Calculated properties

* Ge2P2S6 (R-3): r2SCAN+rVV10 volume of the conventional unit cell (hexagonal axes) 696.9 Å³, number of formula units Z 3, volume per atom 23.23 Å³